Simulation summary

As measured, Ce3Si2S8Cl (C2/c) has a band gap of 2.77 eV (monoclinic). Ce₃Si₂S₈Cl in C2/c, #15 was studied in HSE06, where its computed bandgap energy equals 3.8 eV.
ordered CdGe₀.₅Si₀.₅As₂ in I-4, #82 was studied in r2SCAN, where its magnetic moment per atom equals 0.0 μB/atom.
the PtP₂(100) (Pa-3)/InGaAs₂(100) (P-4m2) [zincblende (110)] interface, coincidence cell 4 was studied in r²SCAN+rVV10 with HSE06 band edges, where its ΔE_v (PtP₂ relative to InGaAs₂) equals -0.463 eV and its ΔE_c (PtP₂ relative to InGaAs₂) equals 0.735 eV.
Within r²SCAN with HSE06 band edges, the Hᵢ defect in aluminium selenide in Cc, #9 is found to have an E(+/-) - E_VBM of 1.37 eV and an E_CBM - E(+/-) of 1.52 eV.
Within r²SCAN+rVV10, Y₆CrSb₂ in P-62m, #189 is found to have a 4d-projected local density of states at the Fermi level per eV per yttrium atom of 0.64, a 3d-projected local density of states at the Fermi level per eV per chromium atom of 0.32, a 5s-projected local density of states at the Fermi level per eV per antimony atom of 0.006 and a 5p-projected local density of states at the Fermi level per eV per antimony atom of 0.063.
Within r²SCAN+U, V₃OF₇ in C222₁, #20 is found to have a m(O) of -0.32 Bohr magnetons.
CaAu₂F₁₂ in P-4m2, #115 was studied in r²SCAN+rVV10, where its E_exf per unit area equals 9.9 meV/Å^2, its E_exf per atom equals 24 meV atom⁻¹, its exfoliation energy for a more favorable stacking order equals 10.3 meV/Å^2 and its single-layer ionization energy (IE) equals 10.27 eV.
AgRhIrO₆ in P-31c, #163 was studied in r2SCAN, where its computed bandgap energy equals 0.0 eV.